Al4 Nb1 O16 Ta3 in No. 5 by DFT (LDA) → calculated electronic band gap 3.17 eV